{"compound": "strontium rhodium copper germanide (Sr2RhCu3Ge4)", "space_group": "#115", "method": "r2SCAN meta-GGA", "Sr 4d partial density of states at the Fermi level per eV per Sr atom": 0.41, "Rh 4d partial density of states at the Fermi level per eV per Rh atom": 0.94, "Cu 3d partial density of states at the Fermi level per eV per Cu atom": 0.14, "Ge 4s partial density of states at the Fermi level per eV per Ge atom": 0.056, "Ge 4p partial density of states at the Fermi level per eV per Ge atom": 0.48}
{"compound": "potassium calcium bismuth iodide (KCaBiI6)", "space_group": "#149", "system": "(11-20) slab, 15.8 Å film", "method": "HSE06 hybrid DFT", "VBM depth below vacuum [eV]": 6.86}
{"compound": "O1 Se4 Y5", "space_group": "#87", "method": "r2SCAN meta-GGA", "mean atomic volume [Å³ per atom]": 22.0}
{"compound": "defect chalcopyrite ZnAl2Se4", "method": "r2SCAN meta-GGA", "Frohlich constant for electrons": 0.528, "polaron binding energy E_pol (electron) [meV]": 20, "electron-polaron mass m_pol [m_0]": 0.24, "Frohlich coupling strength for holes": 1.33, "polaron binding energy for holes [meV]": 50}
{"compound": "barium aluminum phosphide (Ba3Al2P4)", "space_group": "#15", "system": "at 600 K", "method": "r2SCAN+rVV10", "ω at 50% κph accumulation (100 nm grains) [cm-1]": 38, "ω at 90% κph accumulation (100 nm grains) [cm-1]": 182}
{"compound": "calcium rhodium antimonide (Ca3Rh4Sb4)", "space_group": "#71", "method": "r2SCAN meta-GGA", "average Bader charge of Ca [e]": 1.37, "average Bader charge of Rh [e]": -0.66, "average Bader charge of Sb [e]": -0.37}
{"compound": "Bi3 I2 O4 Rb1", "space_group": "#38", "method": "r2SCAN meta-GGA", "shortest Bi–O distance [angstrom]": 2.20, "shortest Rb–O distance [angstrom]": 2.83, "shortest Bi–I distance [angstrom]": 3.54, "shortest Rb–I distance [angstrom]": 3.55}
{"compound": "barium silver antimonide (BaAgSb)", "space_group": "#194", "method": "r2SCAN with spin–orbit coupling", "remark": "The undoped crystal's own electrons and holes change the coefficient by 10 μV/K or more up to 10¹⁸ per cm³ at 300 K, up to 10¹⁹ at 600 K and up to 10¹⁹ at 900 K, and the second set's often at heavier doping and lower temperature too. Those values hang on the gap, and on giving electrons and holes the same relaxation time. r2SCAN usually makes a gap too narrow. HSE06 gives these bands a gap of 0.33 eV", "undoped conductivity σ divided by scattering time τ at room temperature [×10¹⁸ per Ω m s]": 0.15, "undoped conductivity σ divided by scattering time τ at 600 K [×10¹⁸ per Ω m s]": 1.2, "undoped conductivity σ divided by scattering time τ at 900 K [×10¹⁸ per Ω m s]": 3.1}
{"compound": "zinc tin fluoride (ZnSnF6)", "space_group": "#163", "method": "r2SCAN meta-GGA", "E above hull [meV atom⁻¹]": 7, "cohesion energy [eV per atom]": 3.93, "crystallographic density Dx [g cm⁻³]": 4.79, "formation energy E_f calculated with spin–orbit coupling (SOC) [eV per atom]": -2.678}
{"compound": "magnesium lanthanum indium silicide (Mg2LaInSi)", "space_group": "#107", "system": "Zn substituting for Mg (Zn_Mg), 1 in 10", "method": "SG4", "DOS within ~0.4 eV of EF [states/eV per atom]": 0.479}
{"compound": "Cd1 Cl1 I2", "space_group": "#5", "method": "DFT-LDA", "bulk modulus B [GPa]": 12}
{"compound": "intermetallic TiSn2", "space_group": "#140", "method": "r2SCAN meta-GGA", "mean atomic volume [Å³ per atom]": 23.3}
{"compound": "AlSb(110)/CdZnTe2(112) [zincblende (110)] junction", "method": "r2SCAN+rVV10 with HSE06 band edges", "valence-band offset (AlSb minus CdZnTe2) [eV]": 0.297, "conduction-band offset (AlSb minus CdZnTe2) [eV]": 0.322}
{"compound": "C9H12Cl2N4", "space_group": "P-1", "method": "r2SCAN+rVV10", "occupation n_3p per Cl atom": 5.4, "mean energy of the filled chlorine 3p states measured from the valence band edge [eV]": -1.70}
{"compound": "intermetallic La3NiRh", "space_group": "#12", "method": "r2SCAN meta-GGA", "stiffness matrix element C46 [GPa]": 3.6}
{"compound": "potassium thallium mercury selenide (KTlHgSe2)", "space_group": "#49", "method": "r2SCAN+rVV10", "Vzz(K) [×10²¹ V/m²]": 0.93, "K quadrupolar asymmetry parameter ηQ": 0.43, "K quadrupolar coupling constant CQ (absolute value) [MHz]": 1.36, "highest-frequency K NQR line [MHz]": 0.699, "Vzz(Tl) [×10²¹ V/m²]": -5.81}